Calculations on intermetallic W2PdNi in #47 with r2SCAN yield a unit cell volume of 56.72 Å³ and a number of atoms in the cell of 4. With LDA, we obtain for Mg3SeTe2 in #21 a conventional cell volume (Z = 2) of 315.6 Å³. Calculations on DyPaSe4 in C2/m with r2SCAN+rVV10 yield a volume of the unit cell (12 atoms) of 360.1 Å³. With PET-MAD-S 1.6 (machine-learned potential), we obtain for the barium silver aluminum silicide BaAgAl2Si in #44 a conventional cell volume of 222.6 Å³ and a number of atoms in the cell of 10. With r2SCAN, we obtain for K2TbNpO6 in Fm-3m a cell volume V of 624.0 Å³ and a number of atoms in the cell of 40. Calculations on YAsBr6 in #146 with HSE06+D3 yield a conventional cell volume (hexagonal axes, Z = 3) of 738.7 Å³. Calculations on intermetallic Ta3W4Mo in #25 with PET-OMAD-S (machine-learned potential) yield a conventional cell volume of 132.8 Å³, a number of atoms in the cell of 8 and a volume per atom of 16.60 Å³. With r2SCANh, we obtain for lead tetraborate in #31 a cell volume (24 atoms) of 204.2 Å³ and a volume per atom of 8.510 Å³.